Ta3Nb2W (space group Cmmm); DFT (r2SCAN); conventional cell volume (Z = 2) 211.3 Å³
ZrHfSSe2Te (space group P1); r²SCAN+D3(BJ); conventional cell volume 318.7 Å³; number of formula units Z 2; volume per atom 26.56 Å³
WLa2O6 (space group C2/m); DFT-PBEsol; conventional cell volume 513.4 Å³; number of formula units Z 4
Hg2TeS (space group P-4m2); PBEsol+D3(BJ); cell volume V 115.0 Å³; number of formula units Z 1
Hf2Te5 (space group P-3m1); DFT (r2SCAN); unit cell volume 694.7 Å³; number of atoms in the cell 21; volume per atom 33.08 Å³
BaZnO2 (space group P4/nmm); SevenNet-l3i5 (machine-learned potential); unit cell volume 126.4 Å³; number of atoms in the cell 8
GeF4 (space group C2/c); HSE06+D3(BJ); cell volume 310.0 Å³; number of formula units Z 4
ordered NaBr0.75Cl0.25 (space group Pm-3m); SCAN; unit cell volume (8 atoms) 196.8 Å³
Sn4Sc7Zr (space group I-42m); hybrid DFT (HSE06); volume of the conventional unit cell (Z = 2) 569.8 Å³; volume per atom 23.74 Å³
CuAl4 (space group R-3m); DFT (r2SCAN); unit cell volume (hexagonal axes, Z = 3) 223.7 Å³; volume per atom 14.92 Å³
La2YbO4I (space group P4/mmm); DFT-PBEsol; volume of the conventional unit cell (Z = 1) 153.1 Å³; volume per atom 19.14 Å³
Cr2O3 (space group R-3c); DFT-PBEsol (remark: not the ground state); unit cell volume (hexagonal axes) 287.3 Å³; number of atoms in the cell 30